Simulation summary

CaRh₃B₂ (space group P6/mmm, hexagonal) by r2SCAN → molar heat capacity at constant volume at 50 K 24.0 J/(mol K), molar heat capacity at constant volume at 100 K 65.4 J/(mol K), molar heat capacity at constant volume at 200 K 107.4 J/(mol K), molar heat capacity at constant volume at 298 K 126.0 J/(mol K), molar heat capacity at constant volume at 600 K 142.8 J/(mol K), molar heat capacity at constant volume at 1000 K 147.0 J/(mol K)
Ag₂Sn (space group C2/m, monoclinic) by r2SCAN → distance to the convex hull 87 meV atom⁻¹, E_coh 2.91 eV atom⁻¹, electronic density of states at the Fermi level N(E_F) 0.30 per eV per atom, unrenormalized Sommerfeld coefficient γ_0 2.13 mJ/(mol K²), theoretical density 9.32 g/cm³, formation energy per atom including spin-orbit coupling 0.090 eV atom⁻¹
AuCoTe₂ (space group P6₃/mmc, hexagonal) by PBEsol+DMFT → Sommerfeld coefficient 5.188 mJ/(mol K²)
GeBrF (space group Pna2₁, orthorhombic) by r2SCAN+rVV10, harmonic, at constant volume → isochoric heat capacity at 298 K from r2SCAN harmonic lattice dynamics 69.6 J/(mol K)
Cr3Si-type Nb₃Rh by r2SCAN → distance to the convex hull 0.0 meV atom⁻¹, E_coh 6.50 eV atom⁻¹, electronic density of states at the Fermi level N(E_F) 0.56 per eV per atom, unrenormalized Sommerfeld coefficient γ_0 5.24 mJ/(mol K²), theoretical density 9.29 g/cm³
PtCo₂Ge₂ (space group P4/mbm, tetragonal) by PBEsol+DMFT → Sommerfeld coefficient 10.855 mJ/(mol K²)
HfTiN2O (space group I4mm) by PBEsol → frequency of the lowest Γ-point optical mode (negative values denote imaginary frequencies) 174.5 cm^-1, average linear thermal expansion coefficient at 300 K 1.280 ppm/°C, Grüneisen constant γ at 300 K 0.333, constant-pressure heat capacity at 300 K 91.35 J/(mol K), absolute entropy at 298.15 K 93.35 J/(mol K)
Au₃In:Cu,Sb (4 Cu_Au per 18 Au sites, 1 Sb_In per 6 In sites) by r2SCAN → volume change on formation from the elements -6.00 %, energy of formation ΔE_f -0.0905 eV/atom, E(compound) − E(competing phases) 0.047 eV/atom
Gd₂BiO₂ (space group I4/mmm, tetragonal) by r2SCAN → distance to the convex hull 0.0 meV atom⁻¹, E_coh 6.07 eV atom⁻¹, electronic density of states at the Fermi level N(E_F) 0.13 per eV per atom, unrenormalized Sommerfeld coefficient γ_0 1.50 mJ/(mol K²), theoretical density 8.85 g/cm³, formation energy per atom including spin-orbit coupling -2.866 eV atom⁻¹
CdI2-type SiS2 (space group P-3m1) by a learned potential, harmonic, at constant volume, without any electrons' part, on a structure that the potential relaxed and DFT didn't → MLIP harmonic C_V(298 K) 61.2 J/(mol K); vs observed: SiS2 (Ibam): heat capacity 77.5 J/(mol K) (298 K)
VCoAl5 (space group P4/mmm) by r2SCAN → distance to the convex hull 65 meV atom⁻¹, E_coh 4.22 eV atom⁻¹, electronic density of states at the Fermi level N(E_F) 0.29 per eV per atom, unrenormalized Sommerfeld coefficient γ_0 4.83 mJ/(mol K²), theoretical density 3.92 g/cm³
ZrPtSi (space group Pnma, orthorhombic) by r2SCAN, quasi-harmonic to first order, at constant pressure, with the electrons' part, if any → r2SCAN-calculated heat capacity Cp at 300 K 69.3 J/(mol K)
strontium orthogermanate (Sr2GeO4) (space group I4/mmm, tetragonal) by r2SCAN → vib. entropy (50 K) 7.0 J/(mol K), vib. entropy (100 K) 34.3 J/(mol K), vib. entropy (200 K) 96.6 J/(mol K), vib. entropy (298 K) 147.7 J/(mol K), vib. entropy (600 K) 256.2 J/(mol K), vib. entropy (1000 K) 342.3 J/(mol K)
GST-124 (GeSb2Te4) (space group R3m, rhombohedral) by r2SCAN+rVV10 → vib. entropy (50 K) 64.4 J/(mol K), vib. entropy (100 K) 152.6 J/(mol K), vib. entropy (200 K) 263.2 J/(mol K), vib. entropy (298 K) 331.1 J/(mol K), vib. entropy (600 K) 451.5 J/(mol K), vib. entropy (1000 K) 540.4 J/(mol K); vs observed: GeSb2Te4 (layered tetradymite-like, R-3m): standard entropy 308.25 J/(mol K) (298 K, silver-saturated, extrapolated from 455-505 K, EMF of galvanic cells)
SrPd₂In₂ (space group P4/nmm, tetragonal) by r2SCAN → distance to the convex hull 23 meV atom⁻¹, E_coh 3.65 eV atom⁻¹, electronic density of states at the Fermi level N(E_F) 0.48 per eV per atom, unrenormalized Sommerfeld coefficient γ_0 5.65 mJ/(mol K²), theoretical density 7.49 g/cm³
Mg₁₄ZrMn (space group Amm2, orthorhombic) by r2SCAN → distance to the convex hull 52 meV atom⁻¹, E_coh 2.02 eV atom⁻¹, electronic density of states at the Fermi level N(E_F) 0.40 per eV per atom, unrenormalized Sommerfeld coefficient γ_0 15.0 mJ/(mol K²), theoretical density 2.29 g/cm³
Mn₄GaSnC₂ (space group P6̄m2, hexagonal) by r2SCAN → distance to the convex hull 94 meV atom⁻¹, E_coh 4.31 eV atom⁻¹, electronic density of states at the Fermi level N(E_F) 0.46 per eV per atom, unrenormalized Sommerfeld coefficient γ_0 8.56 mJ/(mol K²), theoretical density 7.22 g/cm³, formation energy per atom including spin-orbit coupling -0.031 eV atom⁻¹
RbBa₂La₁₈Cu₃₂Au₆ (space group R3̄m, rhombohedral) by r2SCAN, harmonic, at constant volume → isochoric heat capacity at 298 K from r2SCAN harmonic lattice dynamics 1434 J/(mol K)
Ti₂Mn₃Si (space group P6₃/mmc, hexagonal), double counting: fixed, bands: pbesol, kelvin: 600 by PBEsol+DMFT at 600 K with a fixed double counting → magnetic-ion contribution to the states at the poorer edge of the DMFT gap (0 if there is no gap or a wide band sets it) 0.00 %, electronic heat capacity coefficient by DMFT 27.6 mJ/(mol K²)
L12 TiPd3 (space group Pm-3m) by PBEsol+DMFT → Sommerfeld coefficient 4.008 mJ/(mol K²)
Cu₂InGaTe₄ (space group I4̄2m, tetragonal) by r2SCAN+rVV10 → molar heat capacity at constant volume at 50 K 85.6 J/(mol K), molar heat capacity at constant volume at 100 K 149.6 J/(mol K), molar heat capacity at constant volume at 200 K 184.0 J/(mol K), molar heat capacity at constant volume at 298 K 192.8 J/(mol K), molar heat capacity at constant volume at 600 K 197.6 J/(mol K), molar heat capacity at constant volume at 1000 K 199.2 J/(mol K)
Zr₂NbMoC₄ (space group R3m, rhombohedral) by r2SCAN → distance to the convex hull 91 meV atom⁻¹, E_coh 7.36 eV atom⁻¹, electronic density of states at the Fermi level N(E_F) 0.28 per eV per atom, unrenormalized Sommerfeld coefficient γ_0 5.28 mJ/(mol K²), theoretical density 7.35 g/cm³
Zr₂Rh₄Pt₂B (space group I4/mmm, tetragonal) by r2SCAN → distance to the convex hull 0.0 meV atom⁻¹, E_coh 6.59 eV atom⁻¹, electronic density of states at the Fermi level N(E_F) 0.55 per eV per atom, unrenormalized Sommerfeld coefficient γ_0 11.70 mJ/(mol K²), theoretical density 12.52 g/cm³, formation energy per atom including spin-orbit coupling -0.948 eV atom⁻¹
ordered AlAs₀.₂₅P₀.₇₅ (space group P3m1, trigonal) by PET-OMAD-S (machine-learned potential) → frequency of the lowest Γ-point optical mode (negative values denote imaginary frequencies) 63.70 cm^-1, average linear thermal expansion coefficient at 300 K 2.449 ppm/°C, in-plane (⊥ c) coefficient of linear thermal expansion at 300 K 1.974 ppm/°C, linear thermal expansion coefficient parallel to the c axis at 300 K 3.401 ppm/°C, Grüneisen constant γ at 300 K 0.352, constant-pressure heat capacity at 300 K 42.28 J/(mol K)